DFT results

compound; symmetry; case; theory; defect formation energy [eV]
HgS5Se2Zn6; R3m, No. 160; Se_S× (site 2 of 5), 42-atom supercell, elemental reference states; MACE-MPA-0+D3(BJ) (machine-learned potential); 0.38